Calculated properties

With HSE06+D3(BJ), we obtain for BiInS3 (Cmc21) a volume of the conventional unit cell of 512.6 Å³ and a number of formula units Z of 4.